First-principles data

Calculations on Sc3Sb2 (R-3m, rhombohedral) with r²SCAN yield a conventional cell volume (hexagonal axes) of 776.4 Å³, a number of formula units Z of 6 and a volume per atom of 25.88 Å³.

Calculations on PdPtLa2AsP (Cm, monoclinic) with MACE-MPA-0 (machine-learned potential) yield a conventional cell volume (24 atoms) of 530.0 Å³ and a volume per atom of 22.08 Å³.